With r2SCAN+U, we obtain for NaTl2CrO4 [Imm2] a highest magnetic moment on any atom of 0.79 μ_B, a magnetisation μ<sub>0M</sub> of 0.07 T and a magnetic energy difference ΔE = E<sub>other</sub> − E<sub>FM</sub> (lowest-energy other order) of 0.0 meV per magnetic atom.

Calculations on O<sub>6</sub>ReTc<sub>2</sub> [P2<sub>1</sub>, #4] with r2SCAN meta-GGA yield a highest magnetic moment on any atom of 0.96 μ_B, a magnetisation μ<sub>0M</sub> of 0.11 T, a magnitude of the spin polarisation of the Fermi-level density of states of 63 % and a magnetic energy difference ΔE = E<sub>other</sub> − E<sub>FM</sub> (lowest-energy other order) of -57 meV per magnetic atom.

Calculations on F<sub>5</sub>Mn<sub>2</sub> [C2/m, #12] with r2SCAN+U yield a highest magnetic moment on any atom of 4.09 μ_B, a magnetisation μ<sub>0M</sub> of 0.00 T and a magnetic energy difference ΔE = E<sub>other</sub> − E<sub>FM</sub> (lowest-energy other order) of -8 meV per magnetic atom.

Calculations on Ca<sub>2</sub>Ge<sub>3</sub>La<sub>3</sub> [P6<sub>3</sub>/mcm, #193] with DFT (PBE) yield a highest magnetic moment on any atom of 0.07 μ_B, a magnetisation μ<sub>0M</sub> of 0.04 T, a magnitude of the spin polarisation of the Fermi-level density of states of 33 % and a magnetic energy difference ΔE = E<sub>other</sub> − E<sub>FM</sub> (lowest-energy other order) of 9 meV per magnetic atom.